First-principles data

Zr6Co2N [C2/m]
functional: r2SCAN meta-GGA
cell volume: 323.3 Å³
number of formula units Z: 2
volume per atom: 17.96 Å³